Simulation summary

Compound, Symmetry, Theory, Electron DOS effective mass [m_e], Effective density of states at the conduction band edge at room temperature [per cm³], Energy separation to the next conduction band [eV], Effective hole mass [m_e], mh* (DOS) [m_e], Nv at room temperature [per cm³]
MgCdS2, P1, r2SCAN, 0.23, 2.8e+18, 1.57, 1.5, 3.6, 1.7e+20